Simulation summary

Ti2InO (P6_3/mmc) was studied in PBEsol+DMFT, where its Sommerfeld parameter γ equals 9.668 mJ/(mol K²).
Hf2Ni2P3 (C2/m) was studied in r2SCAN, where its E_above_hull equals 37 meV atom⁻¹, its cohesive energy of the solid equals 5.66 eV per atom, its total DOS at the Fermi energy equals 0.38 per eV per atom, its bare electronic specific heat coefficient γ equals 6.23 mJ/(mol K²), its crystal density equals 9.14 g/cm^3 and its E_form (SOC) equals -1.055 eV per atom.